First-principles data

vdW-DF predicts that TiO3 (space group R-3m) (remark: doubtful: a missing or small moment may come from starting with too little spin, or none) has a magnetic moment per formula unit of 0.00 μB.

r2SCAN+SOC predicts that PuIn$_{3}$ (space group P4/mmm) (remark: not the ground state) has a magnetic moment of 0.00 μB/formula unit.

PBE gives YMgGa (space group P-62m) a magnetic moment per formula unit of 0.00 μB.

r2SCAN predicts that La$_{3}$Ni$_{3}$Si$_{7}$ (space group Amm2) has a net magnetic moment of 0.00 μB/formula unit.

r2SCAN predicts that Nb$_{5}$Ga$_{2}$Sb (space group I4/mcm) has a total magnetic moment per formula unit of 0.00 μB.

BEEF-vdW predicts that CoPt5 (space group Cmmm) has a magnetic moment per formula unit of 3.55 μB.

r2SCAN+D4 gives Sb$_{2}$Po$_{2}$Te (space group R-3m) a net magnetic moment of 0.00 μB/formula unit.

r2SCAN predicts that KVW$_{2}$O$_{8}$ (space group Imma) has a total spin moment per formula unit of 0.01 μB.

r2SCAN gives V$_{2}$N$_{3}$ (space group Pnma) a total spin moment per formula unit of 0.71 μB.

r2SCAN predicts that BaAg$_{4}$ (space group C2/m) has a magnetic moment of 0.00 μB per formula unit.

PBEsol gives BaFe2Ga5 (space group C2/m) (remark: another spin order may be lower) a total spin moment per formula unit of 2.20 μB.

r2SCAN+rVV10 gives KLaCuTe$_{4}$ (space group P4/nmm) a magnetic moment of 0.00 μB/formula unit.